DFT results

* Na2PdF4 in P21/c, electrons: HSE06 + spin-orbit coupling (remark: The electrons are so heavy that they may hop rather than move in bands, which the calculation assumes) maximum power factor divided by relaxation time at 300 K 12 ×10¹⁰ W/(m K² s), maximum power factor divided by relaxation time at 600 K 9.7 ×10¹⁰ W/(m K² s), maximum power factor divided by relaxation time at 900 K 7.3 ×10¹⁰ W/(m K² s)
* orthorhombic ordered BaTe₀.₂₅Se₀.₇₅ in Pmmm, CB electrons: HSE06 + spin-orbit coupling Seebeck coefficient S at T = 300 K and doping concentration 1e+18 cm⁻³ -492 μV K⁻¹, Seebeck coefficient S at T = 300 K and doping concentration 1e+19 cm⁻³ -297 μV K⁻¹, Seebeck coefficient S at T = 300 K and doping concentration 1e+20 cm⁻³ -122 μV K⁻¹, Seebeck coefficient S at T = 300 K and doping concentration 1e+21 cm⁻³ -31 μV K⁻¹
* La2Pt2Ag in P4/mbm: DFT-r2SCAN Ag 4d electron count per atom (filled states) 9.8, centroid of the occupied Ag 4d PDOS (EF = 0) -4.72 eV
* hexagonal BiSF in P6₃mc: DFT-r2SCAN enthalpy of formation -1.34 eV/atom
* rhombohedral lanthanum aluminate in R3̄c, nearest-neighbor Mg_Al–Mg_Al pair: PBE0 (remark: the host may rearrange around Mg_Al–Mg_Al(0); a level of Mg_Al–Mg_Al may be missing) pair binding energy for Mg_Al× + Mg_Al× → (Mg_Al-Mg_Al)× (> 0 is attractive) 0.47 eV
* tetragonal CaCo₄In₆ in I4̄2m: DFT-r2SCAN unscreened plasma frequency 0.32 eV, square root of the mean-square Fermi velocity 1.00 ×10⁵ m/s, ρλ 528 ×10⁻¹⁶ Ω m², lowest plasma frequency ωp 0.30 eV, ωp,max 0.33 eV, best-axis ρλ 507 ×10⁻¹⁶ Ω m²
* tetragonal indium(I) selenide in I4₁/amd: r2SCAN+rVV10 reflectance dip wavelength 540 nm, reflectance at the dip 50 %
* CaAu2F12 in C2, holes: HSE06 + spin-orbit coupling (remark: The holes are so heavy that they may hop rather than move in bands, which the calculation assumes) maximum power factor divided by relaxation time at 300 K 4.9 ×10¹⁰ W/(m K² s), maximum power factor divided by relaxation time at 600 K 3.9 ×10¹⁰ W/(m K² s), maximum power factor divided by relaxation time at 900 K 3.1 ×10¹⁰ W/(m K² s)
* cubic CoSe2 in Pa-3: revPBE enthalpy of formation -0.18 eV/atom [measured: formation enthalpy = -105.5 kJ/mol (298.15 K, selected mean of calorimetric and electrochemical cell values)]
* rhombohedral VZrCN in R3m: DFT-PBEsol density of states N(E) averaged over approximately EF ± 0.2 eV 0.437 states/eV per atom, ⟨vF⟩ 4.112 10⁵ m/s
* tetragonal TiVMo₂ in P4/mmm: DFT-r2SCAN distance between the nearest vanadium and molybdenum atoms 2.65 Å, distance between the nearest titanium and molybdenum atoms 2.73 Å
* hexagonal Ta₄AlC₂As in P6̄m2: DFT-r2SCAN average volume of tantalum atoms by Bader partitioning 13.8 Å³, average volume of aluminum atoms by Bader partitioning 17.5 Å³, average volume of carbon atoms by Bader partitioning 11.3 Å³, average volume of arsenic atoms by Bader partitioning 18.9 Å³